Simulation summary

Within r2SCAN meta-GGA, K2WO2(P2O7) in C2/c is found to have a number of 2p electrons per oxygen atom in filled states of 5.0 and an oxygen 2p band centre (filled states only, valence band top at zero) of -2.37 eV.

Within r2SCAN with HSE06 band edges, interstitial oxygen in anatase (TiO2) (in the growth environment that most promotes this defect) (remark: further charges may be stable) is found to have a formation energy E_f of the defect with charge +1 for a Fermi level at the top of the valence band of 1.83 eV, a formation energy E_f of the defect with charge 0 for a Fermi level at the top of the valence band of 2.52 eV, a formation energy E_f of the defect with charge -1 for a Fermi level at the top of the valence band of 5.35 eV and a formation energy E_f of the defect with charge -2 for a Fermi level at the top of the valence band of 7.95 eV.

Within r2SCAN+rVV10, single-layer PtTe2 on a Co(10-10) electrode is found to have an unrelaxed W_sep of 1.61 J m⁻², an interfacial separation d_int of 2.13 Å, a work function Φ of the contact of 4.80 eV and a vacuum-level shift ΔE_vac upon sheet adsorption of -0.177 eV.

K2ThF7 in C2/c was studied in r2SCAN meta-GGA, where its number of 3p electrons per potassium atom in filled states equals 6.0, its potassium 3p band centre (filled states only, valence band top at zero) equals -9.11 eV, its number of 6d electrons per thorium atom in filled states equals 1.1, its thorium 6d band centre (filled states only, valence band top at zero) equals -2.30 eV, its number of 5f electrons per thorium atom in filled states equals 0.5 and its thorium 5f band centre (filled states only, valence band top at zero) equals -1.36 eV.

LiGdTe2 in P3m1 was studied in HSE06 hybrid DFT, where its computed minimum vertical gap between the valence and conduction bands equals 2.65 eV.

Sr3Au4Al2 in C2/m was studied in r2SCAN meta-GGA, where its L* (CIELAB colour) equals 80, its a* (CIELAB colour) equals 2, its b* coordinate in CIELAB colour space equals 3 and its chroma in the CIE L*a*b* colour space equals 4.

Within r2SCAN with HSE06 band edges, an oxygen monovacancy in CuMgVO4 in Cmcm (Wyckoff position 8g (0.25, 0.02, 0.25)) (remark: further charges may be stable) is found to have a ZPL energy for hole capture by the 0 charge state of 1.41 eV, a d_FC (hole capture, initial charge state 0) of 0.74 eV, a ⟨ħω⟩ (h⁺ capture, initial q = 0) of 24 meV, a Huang–Rhys factor S (lower bound, hole capture, q = 0) of 31.2, a classical activation energy for non-radiative capture of a hole by the defect with charge 0 of 0.16 eV and a luminescence peak if a centre of charge 0 captures a hole radiatively of 0.68 eV.

Within r2SCAN and r2SCAN+rVV10, Rb2TeSe4 in C2/m is found to have a highest polar LO phonon frequency of 256 1/cm.

Within r2SCAN + spin-orbit coupling, Cd3BeTe4 in I-42m is found to have an intrinsic carrier concentration at 900 K of 2.2e+15 cm⁻³.

CrRhNi6 in P4/mmm was studied in DFT (PBEsol), where its computed energy gap equals 0.00 eV.

Within r2SCAN with HSE06 band edges, potassium substituting for barium in Ba2InO3F in P4/nmm (2c site (0.25, 0.25, 0.38), most favorable growth conditions for this defect) (remark: further charges may be stable) is found to have a formation energy E_f of the defect with charge 0 for a Fermi level at the top of the valence band of 1.31 eV and a formation energy E_f of the defect with charge -1 for a Fermi level at the top of the valence band of 1.76 eV.

Within r2SCAN meta-GGA, KLuP2S6 in P-1 is found to have a V_zz(K) of 0.58 ×10²¹ V/m², an EFG asymmetry (K) of 0.36, a magnitude of e²qQ/h at the K site of 0.841 MHz, a highest nuclear quadrupole resonance frequency of potassium of 0.429 MHz, a V_zz(Lu) of 10.6 ×10²¹ V/m² and an EFG asymmetry (Lu) of 0.26.

Within r2SCAN+rVV10, Hg2TeSe in R3m is found to have a V_zz(Te) of 7.17 ×10²¹ V/m², an EFG asymmetry (Te) of 0.00, a V_zz(Se) of -3.15 ×10²¹ V/m² and an EFG asymmetry (Se) of 0.00.

Within r2SCAN meta-GGA, C15 ZrFe2 in Fd-3m is found to have an rms atomic displacement of zirconium per Cartesian direction at 0 K of 0.036 Å and an rms atomic displacement of iron per Cartesian direction at 0 K of 0.039 Å.

non-crystalline (SiO2)0.75(La2O3)0.15(Al2O3)0.1 was studied in r2SCAN+rVV10 (remark: a learned potential made the glass; this method failed its lab check; its conductivities tend to be low), where its Allen–Feldman κ at 100 K equals 0.375 W/m-K, its Allen–Feldman κ at 150 K equals 0.511 W/m-K, its Allen–Feldman κ at 200 K equals 0.606 W/m-K, its Allen–Feldman κ at 250 K equals 0.676 W/m-K, its Allen–Feldman κ at 400 K equals 0.800 W/m-K and its Allen–Feldman κ at 500 K equals 0.845 W/m-K.

Within r2SCAN with HSE06 band edges, germanium on the tellurium site in Ge(TeO3)2 in P2_1/c (in the growth environment that most promotes this defect) (remark: further charges may be stable) is found to have a formation energy E_f of the defect with charge 0 for a Fermi level at the top of the valence band of 2.51 eV, a formation energy E_f of the defect with charge -1 for a Fermi level at the top of the valence band of 5.53 eV and a formation energy E_f of the defect with charge -2 for a Fermi level at the top of the valence band of 9.52 eV.

Within r2SCAN meta-GGA, LaYNi2B2N2 in P4mm is found to have a G of 86.2 GPa, a Young modulus of 222 GPa, a Poisson coefficient of 0.29, a calculated density of 6.70 g/cm³, a B of 173 GPa and an A_U of 0.34.

P2TeSe6 in R3 was studied in r2SCAN+rVV10, where its average on-site IFC (P) equals 280 N/m, its average on-site IFC (Te) equals 116 N/m and its average on-site IFC (Se) equals 108 N/m.

Within r2SCAN meta-GGA, GaTaSe2 in P-6m2 is found to have a density of states at the Fermi energy of 0.38 per eV per atom.

the SiGe(110)–AuCu3 interface was studied in r2SCAN with HSE06 band edges (remark: this method failed its lab check), where its electron injection barrier equals 0.70 eV and its hole injection barrier equals 0.34 eV.

The fluorine-magnesium pair (F_O–Mg_Zr) in baddeleyite (ZrO2) was studied in r2SCAN meta-GGA (remark: the host may rearrange around F_O–Mg_Zr(+1)), where its binding energy of the complex (F_O¹⁺ + Mg_Zr⁰ → (F_O-Mg_Zr)¹⁺, energy cost of separating the pair) equals 0.47 eV.

Within r2SCAN+rVV10 with HSE06 band edges, the F-43m ZnS(110)/P6_3mc AlN(11-20) interface is found to have a valence band offset of ZnS with respect to AlN of 0.69 eV and a conduction band offset of ZnS with respect to AlN of -1.55 eV.

Within r2SCAN+rVV10, Fd-3m LiGa(110) on F-43m CdSe(110) is found to have a smallest cross-interface atomic separation of 2.58 Å and a dipole potential step across the interface of 0.123 eV.

A (310)-oriented surface of K2ZnSn in Cmcm was studied in r2SCAN meta-GGA (remark: perhaps lowered by a distortion), where its E_surf equals 0.37 J m⁻².